| formula | space group | theory | ΔE (vs. I41/amd phase) [meV per atom] |
|---|---|---|---|
| HZO (HfZrO4) | P21/c | MACE-MPA-0+D3(BJ) (machine-learned potential) | -7.08 |